Simulation summary

1. trigonal AlIn<sub>2</sub>As<sub>2</sub>Sb (P3m1): PBEsol cell volume V 170.3 Å³, number of formula units Z 1, volume per atom 28.39 Å³
2. Mg2GeO4 (Pnma): r2SCAN+U volume of the conventional unit cell (28 atoms) 304.6 Å³
3. monoclinic Y<sub>4</sub>Ca<sub>3</sub>Sr<sub>2</sub>O<sub>11</sub> (C2/m): PBE unit cell volume (Z = 2) 596.8 Å³, volume per atom 14.92 Å³
4. α-cristobalite silica: PBEsol conventional cell volume (Z = 4) 179.5 Å³